DFT results

At the LAK level, Li2SO4·H2O [P2_1, #4] shows a cell volume of 201.0 Å³ and a number of atoms in the cell of 20.

According to r²SCAN, BaSrGa2 [P4/mmm] has a cell volume (4 atoms) of 126.2 Å³.